At the DFT-PBEsol level, Sc4Zr5 (I4/mmm, no. 139) shows a unit cell volume of 407.1 Å³ and a number of atoms in the cell of 18.